First-principles data

r²SCAN gives Zr5Si4 in P63/mcm a density of states at the Fermi level of 0.42 per eV per atom. r²SCAN gives Sc3Al2 in P42/mnm a density of states at the Fermi level of 0.70 per eV per atom. r²SCAN gives NbRu3Ba4O12 in R-3m a density of states at the Fermi level of 0.26 per eV per atom. r²SCAN gives Pt2Ga13 in P-1 a density of states at the Fermi level of 0.30 per eV per atom. r²SCAN predicts that CoZr3 in Cmcm has a density of states at the Fermi level of 0.98 per eV per atom. r²SCAN gives Zn3Ta4Y2C3 in C2/c a density of states at the Fermi level of 0.39 per eV per atom. r²SCAN gives Sn3AgLa3 in C2/m a density of states at the Fermi level of 0.46 per eV per atom. r²SCAN predicts that TiYSi3 in P63/mmc has a density of states at the Fermi level of 0.25 per eV per atom.